DFT results

Task: estimate the r²SCAN result for BAs(110) covered by Ru2Si.
Answer: interface energy per unit area 1.25 J m⁻²